compound, symmetry, case, functional, force from third-order IFCs as % of that from second-order IFCs at classical thermal displacements, four-phonon percentage of the total scattering rate of heat-carrying phonons, percentage contribution of tunneling to thermal conductivity
CuFe2InSe4, I-42m, at 300 K, r²SCAN, 23, 18, 2